Simulation summary

Within perturbation theory (r²SCAN), Ba3In2O6 in I4/mmm is found to have an ε_∞ (AMSET input) of 4.2. Within perturbation theory (r²SCAN), trigonal MgZn4O5 in #156 is found to have an ε_∞ (AMSET input) of 4.0. Within perturbation theory (r²SCAN), orthorhombic K2SrMgSb2 in #26 is found to have an ε_∞ (AMSET input) of 7.2. Within perturbation theory (r²SCAN), monoclinic Pb7Bi4Se13 in #12 is found to have an ε_∞ (AMSET input) of 16.1. monoclinic Bi3SbSe6 in #11 was studied in perturbation theory (r²SCAN), where its ε_∞ (AMSET input) equals 14.5. Within perturbation theory (r²SCAN), orthorhombic Rb4NbInP4 in #23 (temperature: 900, bands: hse06, carriers: holes, doping: 19) is found to have an ε_∞ (AMSET input) of 5.2. chalcopyrite CuAlS2 was studied in perturbation theory (r²SCAN), where its ε_∞ (AMSET input) equals 6.0. tetragonal CuGaCl4 in #112 (temperature: 300, bands: hse06, carriers: electrons, doping: 19) was studied in perturbation theory (r²SCAN+U), where its ε_∞ (AMSET input) equals 3.1.